Calculated properties

crystal  symmetry  functional  result
PdPt6  C2/m  DFT (PBEsol)  volume of the conventional unit cell 208.6 Å³; number of formula units Z 2
BrIP2Zn4  No. 82  DFT (PBEsol)  cell volume 383.3 Å³; number of formula units Z 2
Ag2SSiTe2  No. 36  DFT (PBEsol)  cell volume 621.3 Å³; number of atoms in the cell 24
MnP-type GePd  -  DFT (r2SCAN)  unit cell volume (Z = 4) 129.2 Å³
O2SrZn  No. 166  r²SCAN+D3(BJ)  cell volume V (hexagonal axes) 222.2 Å³; number of atoms in the cell 12; volume per atom 18.52 Å³
HfLu2O5  No. 15  SevenNet-0 (machine-learned potential)  conventional cell volume (Z = 4) 437.1 Å³
BeH6Rb2Sr  No. 4  DFT (r2SCAN)  unit cell volume 1290 Å³; number of formula units Z 8
BeHgMg2S3Te3Zn2  No. 1  DFT (PBEsol)  unit cell volume 293.1 Å³; number of formula units Z 1